{"compound": "La2Ru2Al", "space_group": "Cmce", "system": "99Ru Mössbauer spectrum", "method": "r²SCAN", "Ru IS vs. Ru metal [mm/s]": -0.11, "nuclear quadrupole coupling constant of ruthenium [mm/s]": -1.26, "electric field gradient (EFG) V_zz at ruthenium nuclei [×10²¹ V/m²]": -16.2, "quadrupole asymmetry parameter for ruthenium": 0.55}
{"compound": "AlRb₆Sb₃", "space_group": "P2₁/m", "system": "valence-band holes", "method": "r²SCAN with spin–orbit coupling", "remark": "The undoped crystal's own electrons and holes change the coefficient by 10 μV/K or more up to 10¹⁸ per cm³ at 600 K and up to 10¹⁹ at 900 K, and the second set's often at heavier doping and lower temperature too. Those values, of which some even have their sign reversed, hang on the gap, and on giving electrons and holes the same relaxation time. r2SCAN usually makes a gap too narrow. HSE06 gives these bands a gap of 0.89 eV", "thermoelectric power at 600 K and a carrier density of 1e+18 cm⁻³ [μV K⁻¹]": 610, "thermoelectric power at 600 K and a carrier density of 1e+19 cm⁻³ [μV K⁻¹]": 426, "thermoelectric power at 600 K and a carrier density of 1e+20 cm⁻³ [μV K⁻¹]": 230, "thermoelectric power at 600 K and a carrier density of 1e+21 cm⁻³ [μV K⁻¹]": 46}